Simulation summary

K3RbPbP2 [R3m, No. 160] | PET-MAD-S 1.6 (machine-learned potential) | unit-cell volume (hexagonal axes): 818.1 Å³ | number of formula units Z: 3
TiNi2Al5 [I4/mmm, No. 139] | r2SCAN | unit cell volume: 218.3 Å³ | number of formula units Z: 2